Computed values

We ran r2SCAN+rVV10 on AlInTe$_{2}$ in I$\bar{4}$2d, no. 122 and found that its splitting of the top two valence bands is 0.72 eV.